DFT results

Formula, Space group, Method, Result
Zr₅Pb₃As (zirconium lead arsenide), No. 193, r²SCAN, average imaginary part of the interband relative permittivity (800–2500 nm) 27
Rb₃Ac₂BiS₆ (rubidium actinium bismuth sulfide), No. 12, r2SCAN+rVV10 shifted to the HSE06 gap, long-wavelength refractive index 2.25; electronic part of the relative permittivity (ε_el) 5.07; refractive index n (λ = 589 nm) 2.38; zero-frequency electronic birefringence Δn(0) 0.122; optical birefringence at 589 nm 0.155; Abbe coefficient 13